First-principles data

[DFT (r2SCAN)] AcMgH5 (Cmcm): formation energy per atom = -0.49 eV/atom
[DFT (r2SCAN)] SrSnS2 (Amm2): formation energy per atom = -1.46 eV/atom